Calculated properties

Crystal & Symmetry & Theory & Theoretical E$_{g}$,dir^TASK − E$_{g}$,fund^TASK [eV] \\
\hline
InAlP2 & P-42c & TASK & 0.00 \\
α-divanadium pentoxide & - & TASK & 0.29 \\
silver tetrathioarsenate (Ag$_{3}$AsS$_{4}$) & Pmn2$_{1}$, No. 31 & TASK & 0.00 \\